Ge$_{2}$Ir$_{3}$Mn$_{3}$Mo$_{3}$Si [#44]; r²SCAN (remark: doubtful); mean distance from Ge to its 8 nearest neighbours 2.634 Å